Calculated properties

| crystal | symmetry | functional | remark | logarithmic mean energy of the phonons that couple [meV] | London penetration depth without defects [nm] | coherence length without defects [nm] | spread of the superconducting gap over the Fermi surface [%] | product of λ and the phonons' mean square energy [meV²] |
|---|---|---|---|---|---|---|---|---|
| Nb4NiZr4 | Cmcm | DFT (PBEsol) | relaxed again into space group Fmmm | 12.9 | 73 | 14 | 42 | 275 |